Computed values

Q: What does r2SCAN+rVV10 give for GeAsS glass (atomic ratio Ge:As:S = 19:49:32) (remark: a learned potential made the glass)?
A: The vibrational entropy at 300 K is 4.14 k_B per atom and the zero-point energy is 34.7 meV/atom.